MnP-type NiSi (Pnma); DFT (LDA); unit cell volume 91.69 Å³; number of atoms in the cell 8
NdZnPO (R$\bar{3}$m); MACE-MPA-0 (machine-learned potential); cell volume (hexagonal axes) 431.2 Å³; number of atoms in the cell 24; volume per atom 17.97 Å³
LaTaN$_2$Te (P4mm); DFT-PBEsol; cell volume (Z = 1) 101.5 Å³
Co₂NiPtB₄ (Cm); HSEsol+SOC; volume of the unit cell (Z = 2) 131.9 Å³
CsKSr$_2$Bi$_2$ (P4mm); DFT-r2SCAN; unit cell volume 291.2 Å³; number of atoms in the cell 6
PtSi (P2$_1$3); DFT-PBE; conventional cell volume (8 atoms) 122.3 Å³
TaFeNiAl (F-43m); DFT-r2SCAN; unit cell volume (16 atoms) 210.5 Å³
TaNbC2 (Pmm2); DFT-PBEsol; conventional cell volume 45.29 Å³; number of formula units Z 1
CaBiS$_2$Br (C2/m); DFT-PBEsol; volume of the unit cell 529.0 Å³; number of formula units Z 4; volume per atom 26.45 Å³
LiAg$_2$NbSe$_4$ (P$\bar{4}$2m); AM05; volume of the unit cell (Z = 1) 234.8 Å³
FeW4N6 (P-3m1); DFT-r2SCAN; unit cell volume (Z = 1) 115.8 Å³; volume per atom 10.53 Å³
Ti$_3$N (R$\bar{3}$c); DFT-r2SCAN; volume of the conventional unit cell (hexagonal axes, Z = 6) 330.3 Å³; volume per atom 13.76 Å³